DFT results

crystal	theory	remark	E_bind [meV/Å²]	van der Waals gap [angstrom]	interface dipole [eV]
LaOI on Mo0.5W0.5S2	r²SCAN+rVV10	-	13.1	3.61	-0.0879
vertical PtTe2/GaS heterostructure of monolayers	r²SCAN+rVV10	-	12.83	3.625	0.076
vertical GeBi2Te4/BiTeCl heterostructure of monolayers	r²SCAN+rVV10	unreliable, as it has next to no gap	10.9	3.44	-0.0665
vertical MoO3/SnS2 heterostructure of monolayers	r²SCAN+rVV10	-	8.59	3.04	-0.0859
vertical PbO/PtTe2 heterostructure of monolayers	r²SCAN+rVV10	-	13.0	3.71	-0.329
CdCl2 on SnSb2Te4	r²SCAN+rVV10	-	10.5	3.60	-0.0380
vertical SnO/PtSTe heterostructure of monolayers	r²SCAN+rVV10	-	12.0	3.96	-0.0648
vertical GeH/MoSSe heterostructure of monolayers	r²SCAN+rVV10	-	9.99	2.75	-0.002